Computed values

1. LiPtGe in Pnma: GGA-PBEsol unit cell volume (Z = 4) 190.8 Å³, volume per atom 15.90 Å³
2. HfIn2 in P4/mmm: r²SCAN unit cell volume (Z = 1) 70.43 Å³, volume per atom 23.48 Å³
3. Ta6NiPt in Pm-3: r²SCAN unit cell volume 134.0 Å³, number of formula units Z 1
4. C14H10Cl2O2 in P-1, #2: r²SCAN+rVV10 cell volume 570.1 Å³, number of atoms in the cell 56
5. RbTiO2 in R-3m, #166: LDA cell volume V (hexagonal axes) 150.4 Å³, number of formula units Z 3, volume per atom 12.53 Å³
6. ordered Sc2Ga0.5Al0.5As3 in P3m1, #156: GGA-PBEsol unit cell volume (12 atoms) 312.7 Å³, volume per atom 26.06 Å³
7. Cu4Zn3Al in R-3m, #166: r²SCAN volume of the unit cell (hexagonal axes) 300.7 Å³, number of atoms in the cell 24
8. GaAl2P3 in P3m1: GGA-PBEsol unit-cell volume 122.1 Å³, number of formula units Z 1
9. BeZn4Te5 in Cm, #8: r²SCAN unit cell volume (20 atoms) 547.7 Å³
10. Rb3TeF7 in P4/mbm: r²SCAN volume of the unit cell (22 atoms) 426.4 Å³
11. CuMgVO4 in Cmcm: r²SCAN0 volume of the unit cell (Z = 4) 304.1 Å³
12. LaPdSi in P-6m2, #187: HSE conventional cell volume 67.42 Å³, number of atoms in the cell 3